{"compound": "Ni4B3", "space_group": "Pnma", "method": "r2SCAN", "C44 [GPa]": 143, "C55 [GPa]": 108, "C66 [GPa]": 153}
{"compound": "Y2RhSnSi", "space_group": "C2/m", "method": "r2SCAN", "C44 [GPa]": 57.4, "C55 [GPa]": 49.9, "C66 [GPa]": 66.1, "C15 [GPa]": -5.9, "C25 [GPa]": 3.1, "C35 [GPa]": 2.2}
{"compound": "Y4NiTe3", "space_group": "Cmmm", "method": "r2SCAN+rVV10", "C44 [GPa]": 24.4, "C55 [GPa]": 61.5, "C66 [GPa]": 28.1}
{"compound": "wurtzite aluminium antimonide", "method": "r2SCAN+rVV10 and r2SCAN", "C11 [GPa]": 104, "C12 [GPa]": 39.1, "C13 [GPa]": 27.3, "C33 [GPa]": 122, "C44 [GPa]": 25.2}